Simulation summary

* Ga₂Pt₄Rh (110) surface (space group Ibam, No. 72): DFT-r2SCAN (remark: on (110), O next to Ga and Pt, H to Pt) r2SCAN dissociative adsorption energy of H₂O (adjacent fragments) -0.62 eV